First-principles data

orthorhombic P1 Sc1 Ti2 in Cmcm, orthorhombic by DFT-r2SCAN → site moments (Sc) 0.14 μB, site moments (Ti) 0.42 μB
Cs2PuCl5 in Pnma by r²SCAN+U → site moments (Pu) 4.67 μB
monoclinic Br12 Co1 Ni5 in C2/m, monoclinic by r²SCAN+U+rVV10 → site moments (Co) 2.66 μB
cubic Fe7 Hf4 Si6 in Im-3m, cubic by DFT-r2SCAN → site moments (Hf) -0.11 μB, site moments (Si) -0.03 μB
CuNiCr4Se8 in F-43m by DFT-r2SCAN → site moments (Cu) -0.14 μB, site moments (Ni) -1.22 μB, site moments (Cr) 2.84 μB
rhombohedral Ce1 Cs4 S8 Th3 in R-3m, rhombohedral by r²SCAN+rVV10 → site moments (Ce) 1.07 μB, site moments (Th) 0.03 μB
cubic Nb1 Ni4 Zn1 in F-43m, cubic by DFT-r2SCAN → site moments (Ni) 0.14 μB
trigonal Ag1 Br6 Np1 Tl1 in P-31c, trigonal by r²SCAN+rVV10 → site moments (Np) 2.99 μB
triclinic Cu1 Ni8 Pd2 in P-1, triclinic by DFT-r2SCAN → site moments (Pd) 0.23 μB
orthorhombic Cr5 Rh1 V6 in Immm, orthorhombic by DFT-r2SCAN → site moments (Rh) 0.21 μB
orthorhombic Al3 Hf2 Sc1 in Imma, orthorhombic by DFT-r2SCAN → site moments (Sc) 0.27 μB
orthorhombic Fe3 Rh4 V1 in Pmma, orthorhombic by DFT-r2SCAN → site moments (V) -1.47 μB